| compound | space group | functional | states at the Fermi level [per eV per atom] |
|---|---|---|---|
| Zr5AgPb3 | P63/mcm | r²SCAN | 0.82 |
| CuAuZn2 | Pmmn | r²SCAN | 0.26 |
| Sc6PdIn5 | Cmmm | r²SCAN | 0.71 |
| YTe2 | C2/m | r2SCAN+rVV10 | 0.10 |
| Ba8Pd2Pt | C2/m | r²SCAN | 0.67 |
| Ba2Au3In4Bi | P-4m2 | r²SCAN | 0.38 |
| MgZrRhCu | F-43m | r²SCAN | 0.70 |
| VMnRu2 | Fm-3m | r²SCAN | 0.62 |
| Ti4NiZn5 | P4/mmm | r²SCAN | 0.54 |
| La2Pd6B | P-3m1 | r²SCAN | 0.23 |
| Sc5Co2Al4 | Pbam | r²SCAN | 0.46 |
| V12Si3As | Pmmm | r²SCAN | 1.20 |
| MgTi3Ni4 | R-3m | r²SCAN | 0.75 |
| Ti2V4Ge3C3 | C2/c | r²SCAN | 0.56 |
| La3Hf2N6 | I4/mmm | r²SCAN | 0.24 |
| ordered Zr0.5Ti0.5Au2 | P4/mmm | r²SCAN | 0.35 |